{"formula": "Li2GeIrO6", "sg": "#146", "xc": "r2SCAN meta-GGA", "volume of the unit cell (hexagonal axes, Z = 3) [Å³]": 278.4, "volume per atom [Å³]": 9.280}